Computed values

r2SCAN gives BeAg2SiSe4 (I-4, tetragonal) a static k value of 9.
r2SCAN gives Zn4CdSe5 (R3m, rhombohedral) (evaluated at temperature T = 300 K) a lattice thermal conductivity κL of 7.3 W/m·K, a monoisotopic lattice thermal conductivity of 7.6 W/m·K, a lattice thermal conductivity of a polycrystal with 100 nm grains of 4.0 W/m·K, a lattice thermal diffusivity (D_lat) of 4.4 mm²/s, an isochoric heat capacity per unit volume of 1.65 MJ/(m³ K) and a heat-capacity-weighted mean anharmonic linewidth relative to frequency (%) of 1.4.
HSE06 predicts that In3Ba3N5 (C2/c, monoclinic) has a calculated band-gap energy of 1.7 eV.
r2SCAN gives Li2Ga3VO8 (P1) an E_above_hull of 110 meV per atom, an E_coh of 4.99 eV atom⁻¹ and a calculated density of 3.69 g/cm^3.
r2SCAN predicts that La3O8 (Cm, monoclinic) (remark: the magnetic order is undecided) has a total magnetic moment per atom of 0.1 Bohr magnetons per atom.
r2SCAN gives CoCdIO6 (P312, trigonal) an average partial charge on cadmium by Bader partitioning of 1.47 e, an average partial charge on cobalt by Bader partitioning of 1.52 e, an average partial charge on iodine by Bader partitioning of 3.55 e and an average partial charge on oxygen by Bader partitioning of -1.09 e.
r2SCAN+rVV10 shifted to the HSE06 gap gives Mg2NaRbSb2 (P4mm, tetragonal) a calculated absorption edge offset above Eg of 0.09 eV, an energy at which direct absorption first reaches 10 per micrometre of 2.63 eV, an α_dir(589 nm) of 3.6 per μm and an ideal solar cell efficiency η (thickness L = 0.5 μm, direct absorption) of 27.3 %.
r2SCAN+rVV10 with HSE06 band edges predicts that the 1T-TaSe2/single-layer bismuth selenide junction (remark: this method failed a lab check: a barrier's change between two contacts, against spectra) has a p-type barrier height of 1.316 eV.